Computed values

| compound | space group | case | functional | remark | result |
|---|---|---|---|---|---|
| CuSc₄C₂S | P-6m2, No. 187 | - | r2SCAN | - | ρλ along the worst axis 112 ×10⁻¹⁶ Ω m² |
| Zn₂Pd₃Sc₃ | P6₃/mcm, No. 193 | - | r2SCAN | - | Sc-site Vzz 1.53 ×10²¹ V/m²; Sc-site field-gradient asymmetry parameter 0.48; Sc quadrupolar coupling constant CQ (absolute value) 8.13 MHz; highest ν_NQR(Sc) 1.70 MHz; Pd-site Vzz 6.93 ×10²¹ V/m²; Pd-site field-gradient asymmetry parameter 0.03 |
| TaZrYN₃ | P2₁/m, No. 11 | - | r2SCAN | - | mean imaginary dielectric constant ε₂ due to interband transitions at wavelengths of 800 to 2500 nm 18 |
| CoNi₁₆Si₇O₃₂ | Cm, No. 8 | - | r2SCAN+U | - | bulk modulus 163 GPa |
| TaNb2Fe5B2 | P4/mbm | - | r2SCAN | - | mean Bader atomic volume of tantalum 13.7 Å^3; mean Bader atomic volume of niobium 12.8 Å^3; mean Bader atomic volume of iron 11.7 Å^3; mean Bader atomic volume of boron 8.4 Å^3 |
| MgSnSe₂ | Pmc2₁, No. 26 | - | HSE06 | - | computed minimum direct band gap 2.584 eV |
| RhLaMgSi₂ | I-4m2, No. 119 | - | r2SCAN | doubtful | ħω_p (directional average) 3.457 eV; Drude plasma frequency for light polarized in the basal plane 3.436 eV |
| Nb2VMo8 | P1 | - | r2SCAN | - | L* 82; CIELAB a* -1; b* 1; chroma (C*ab) 2 |
| Sn8Sb3 | R-3m | - | r2SCAN+rVV10 | - | DOS at the Fermi level 0.47 per eV per atom |
| TiGaBa₃N₄ | P1, No. 1 | - | r2SCAN | - | heat of formation -1.1 eV atom⁻¹ |
| AlCsP₂Se₃S₄ | C2, No. 5 | - | r2SCAN+rVV10 shifted to the HSE06 gap | - | refractive index extrapolated to infinite wavelength 2.29; high-frequency dielectric constant ε∞ 5.25; RI at 589 nm 2.43; birefringence in the long-wavelength limit 0.210; birefringence at a wavelength of 589 nm 0.292; Abbe number Vd 11 |
| AuZnAs | P4/nmm | - | HSE06 | doubtful: it includes the strain energy of another functional's geometry | energy relative to the F-43m ordering 78.78 meV atom⁻¹ |
| TlNa₅O₄ | Pbca, No. 61 | - | r2SCAN shifted to the HSE06 gap | - | refractive index along the a axis at 589 nm 1.97; refractive index n along [010] at λ = 589 nm 1.94; c-axis refractive index at 589 nm 1.95 |
| ScCuBaTe₂Se | Cmcm, No. 63 | - | r2SCAN and r2SCAN+rVV10 | - | wavenumber of the highest-lying longitudinal polar phonon 248 cm⁻¹ |
| NbOF | P-1 | - | r2SCAN | - | heat of formation -2.8 eV atom⁻¹ |
| Cmcm TiSi₂(001) on an I-42d CdSiAs₂(110) substrate | - | - | r2SCAN+rVV10 | this method failed a lab check: work of separation | work of separation (WoS) 1.37 J/m^2 |
| AuAgLaSr | Amm2, No. 38 | - | r2SCAN | - | absorption cross section per unit volume of a small sphere in water from 400 to 700 nm 34 μm²/μm³; absorption cross section per unit volume of a small sphere in water from 700 to 1350 nm 6.4 μm²/μm³ |
| Bi₂PdLa | P4/nmm, No. 129 | - | r2SCAN+rVV10 | - | plasma frequency 4.04 eV; Fermi-surface rms average of vF 5.17 ×10⁵ m/s; ρ0λ product 17.6 ×10⁻¹⁶ Ω m²; lowest Drude plasma frequency 2.52 eV; largest principal value of ωp 4.61 eV; ρλ product along the best axis 13.7 ×10⁻¹⁶ Ω m² |
| RhAl₂Br₈ | C2/m, No. 12 | - | r2SCAN+rVV10 | - | Al-site Vzz 1.71 ×10²¹ V/m²; Al-site field-gradient asymmetry parameter 0.71; Al quadrupolar coupling constant CQ (absolute value) 6.05 MHz; highest ν_NQR(Al) 1.68 MHz; Rh-site Vzz -8.99 ×10²¹ V/m²; Rh-site field-gradient asymmetry parameter 0.12 |
| Nb₄Mg₂K₂O₁₃ | C2/m, No. 12 | - | r2SCAN | - | heat of formation -2.9 eV atom⁻¹ |
| Sc₃GeN₂ | P-3m1, No. 164 | temperature: 300 | Boltzmann equation in r2SCAN | without scattering by electrons; metallic, and in good metals electrons carry most of the heat; the lattice part leaves out scattering by electrons, so may be too high | lattice thermal conductivity (κxx + κyy + κzz)/3 at 300 K (r2SCAN, BTE) 5.39 W/m·K; minimum over directions of the r2SCAN lattice thermal conductivity (LTC) at 300 K 4.44 W/m·K; r2SCAN anisotropy ratio (max/min) of the lattice thermal conductivity κL at 300 K 1.32 |
| In₃Lu₂P₅ | P2/m, No. 10 | - | r2SCAN+rVV10 | - | total magnetic moment per atom 0.0 μB/atom |
| IrZr₂P | P2₁/m, No. 11 | (010) surface, t_film = 7.6 Å | SG4 | - | electron work function 3.7 eV |
| Pb₄MgSe₅ | C2/m, No. 12 | - | HSE06 | - | computed Eg 1.0 eV |